compound	symmetry	theory	remark	unit-cell volume [Å³]	number of formula units Z
Mn3N	P6322	r2SCAN+rVV10	not the ground state	91.09	2
NaPbBi	Cmc2$_1$, #36	r2SCAN+rVV10	-	379.7	4